DFT results

According to DFT-r2SCAN, Si 2p in monoclinic Sr2SiO4 (reference: silicon, in space group 227) has an E_B measured from E_VBM of 98.78 eV, a core-level binding energy shift of -0.01 eV, an initial-state core-level shift of -2.16 eV and a screening correction to the initial-state core-level shift of 2.16 eV.

According to DFT-HSE06, the Sr 3d5/2 core level of Sr7Hf(BO3)6 [R-3] has an E_B measured from E_VBM of 129.72 eV.

At the DFT-HSE06 level, O 1s in CuMoO4-III shows an E_B measured from E_VBM of 526.80 eV.

At the r2SCAN+U level, In 3d5/2 in trigonal In2WO4 [P-3m1] shows an E_B measured from E_VBM of 444.20 eV.

According to DFT-HSE06, B 1s in triclinic Ba3Si2B6O16 [P-1] has an E_B measured from E_VBM of 188.81 eV.

According to DFT-HSE06, Ca 2p3/2 in orthorhombic Ca3SiO [Imma] has an E_B measured from E_VBM of 345.25 eV.

According to DFT-HSE06, the Ag 3d5/2 core level of AgRhF6 [P-1] has an E_B measured from E_VBM of 362.78 eV.

According to DFT-r2SCAN, Ba 3d in K2NiF4-type Ba2SnO4 (reference: barium, in space group 229) has an E_B measured from E_VBM of 777.96 eV, a core-level binding energy shift of -2.54 eV, an initial-state core-level shift of -4.37 eV and a screening correction to the initial-state core-level shift of 1.83 eV.

At the DFT-r2SCAN level, the Se 3d core level of Ge(SeO3)2 [P21/c] (reference: 2H-NbSe2, in space group 194) shows an E_B measured from E_VBM of 56.62 eV, a core-level binding energy shift of 3.52 eV, an initial-state core-level shift of 1.62 eV and a screening correction to the initial-state core-level shift of 1.90 eV.

At the DFT-r2SCAN level, the O 1s core level of X2-Y2SiO5 [C2/c] (reference: IrO2, in space group 136) shows an E_B measured from E_VBM of 528.27 eV, a core-level binding energy shift of -1.73 eV, an initial-state core-level shift of -4.01 eV and a screening correction to the initial-state core-level shift of 2.28 eV.

According to DFT-r2SCAN, O 1s in α-Ga2O3 [R-3c] (reference: IrO2, in space group 136) has an E_B measured from E_VBM of 528.27 eV, a core-level binding energy shift of -1.73 eV, an initial-state core-level shift of -3.48 eV and a screening correction to the initial-state core-level shift of 1.75 eV.

At the DFT-HSE06 level, Se 3d5/2 in orthorhombic InSbSe3 [Pnma] shows an E_B measured from E_VBM of 52.22 eV.